{"compound": "W₀.₆₃Ir₀.₃₇ metallic glass", "method": "r2SCAN meta-GGA", "remark": "a learned potential made the glass; some cells are partly ordered", "Kubo–Greenwood ρ_dc at room temperature [μΩ·cm]": 151}